Calculations on La5Rh3Al2 (space group I213) with r²SCAN yield an E above hull of 0.0 meV per atom, a cohesive energy Ec of 5.03 eV/atom, an electronic DOS g(EF) of 0.98 per eV per atom, a bare electronic specific heat coefficient γ of 23.1 mJ/(mol K²) and a mass per unit volume of 6.96 g/cc.
With r²SCAN, we obtain for Ti₂FeGa (space group No. 123) an E above hull of 31 meV per atom, a cohesive energy Ec of 4.59 eV/atom, an electronic DOS g(EF) of 0.46 per eV per atom, a bare electronic specific heat coefficient γ of 4.36 mJ/(mol K²) and a mass per unit volume of 6.28 g/cc.
Calculations on Tl₂AgPbBr₆ (space group No. 14) with r2SCAN+rVV10 yield an E above hull of 41 meV per atom, a cohesive energy Ec of 2.77 eV/atom, an electronic DOS g(EF) of 0.24 per eV per atom, a bare electronic specific heat coefficient γ of 5.6 mJ/(mol K²), a mass per unit volume of 6.35 g/cc and a SOC-corrected formation energy of -0.725 eV/atom.
With r²SCAN, we obtain for Sc₄IrAu₂ (space group No. 166) an E above hull of 90 meV per atom, a cohesive energy Ec of 5.08 eV/atom, an electronic DOS g(EF) of 0.81 per eV per atom, a bare electronic specific heat coefficient γ of 13.37 mJ/(mol K²), a mass per unit volume of 8.92 g/cc and a SOC-corrected formation energy of -0.814 eV/atom.
Calculations on Ti4MnIr (space group P4/mmm) with r²SCAN yield an E above hull of 69 meV per atom, a cohesive energy Ec of 5.23 eV/atom, an electronic DOS g(EF) of 0.96 per eV per atom, a bare electronic specific heat coefficient γ of 13.56 mJ/(mol K²), a mass per unit volume of 8.07 g/cc and a SOC-corrected formation energy of -0.383 eV/atom.
With r2SCAN+rVV10, we obtain for Y₆CoSb₂ (space group No. 189) an E above hull of 19 meV per atom, a cohesive energy Ec of 4.75 eV/atom, an electronic DOS g(EF) of 0.54 per eV per atom, a bare electronic specific heat coefficient γ of 11.52 mJ/(mol K²), a mass per unit volume of 5.75 g/cc and a SOC-corrected formation energy of -0.684 eV/atom.
Calculations on NbMoMn₄ (space group No. 216) with r²SCAN yield an E above hull of 101 meV per atom, a cohesive energy Ec of 4.11 eV/atom, an electronic DOS g(EF) of 1.15 per eV per atom, a bare electronic specific heat coefficient γ of 16.26 mJ/(mol K²) and a mass per unit volume of 7.94 g/cc.
Calculations on Pd₆Ga₂P (space group No. 189) with r²SCAN yield an E above hull of 0.0 meV per atom, a cohesive energy Ec of 4.36 eV/atom, an electronic DOS g(EF) of 0.33 per eV per atom, a bare electronic specific heat coefficient γ of 7.11 mJ/(mol K²) and a mass per unit volume of 10.26 g/cc.